Computed values

Pt3Si in Pnma by r²SCAN → conventional cell volume 237.3 Å³, number of formula units Z 4
CsF₆Np in R3̄ by r²SCAN+U → conventional cell volume (hexagonal axes) 461.3 Å³, number of atoms in the cell 24